Q: What does r²SCAN+U give for triclinic Li6V2OF11 [P1]?
A: The ΔE_hull is 11 meV atom⁻¹ and the mass density is 3.13 g/cm³.

Task: estimate the r²SCAN+U result for monoclinic SrLaCuGaO5 [Cc].
Answer: ΔE_hull 3 meV atom⁻¹ and mass density 5.95 g/cm³